Simulation summary

MnFePd14 [P4/mmm]; r2SCAN meta-GGA; net moment: 12.40 μB/formula unit
orthorhombic Fe3B [Pnma, No. 62]; r2SCAN meta-GGA; total magnetic moment: 7.19 μB per formula unit
orthorhombic BiVN2F2 [Cmmm, No. 65]; revTPSS (remark: another spin order may be lower); total spin moment per formula unit: 1.16 μB
monoclinic LiLu2CuTe4 [P2_1/m, No. 11]; r2SCAN+rVV10; total magnetic moment: 0.00 μB per formula unit
KSmSn [P4/nmm]; r2SCAN meta-GGA (remark: 4f moments left out); total magnetic moment: 0.00 μB per formula unit
monoclinic SrSn(PO4)2 [C2/m, No. 12]; r2SCAN+rVV10; magnetic moment: 0.00 μB per formula unit
monoclinic NaNi3O6 [Cm, No. 8]; r2SCAN+U+rVV10 (remark: the magnetic order is undecided); net magnetic moment: 1.0 μB per formula unit
monoclinic CuAgBr2Cl2 [C2, No. 5]; rev-vdW-DF2 (remark: not the ground state); magnetic moment: 0.00 μB per formula unit
monoclinic LiPuCl5 [C2/c, No. 15]; r2SCAN+rVV10; magnetic moment: 4.00 μB/formula unit
MnRhSb [F-43m]; mBEEF; net moment per formula unit: 3.79 μB
tetragonal YBiZrO4Cl2 [I4mm, No. 107]; r2SCAN+rVV10; total magnetic moment: 0.00 μB per formula unit
tetragonal Er2SbO2 [I4/mmm, No. 139]; HSE06 hybrid DFT (remark: another spin order may be lower); total spin moment: 5.98 μB/formula unit